{"formula": "Mn₃Pd", "sg": "Imm2, orthorhombic", "xc": "MACE-MPA-0 (machine-learned potential)", "unit cell volume [Å³]": 109.0, "number of formula units Z": 2}
{"formula": "TbYAl₈", "sg": "Imm2, orthorhombic", "xc": "r²SCAN", "cell volume V [Å³]": 376.1, "number of atoms in the cell": 20, "volume per atom [Å³]": 18.80}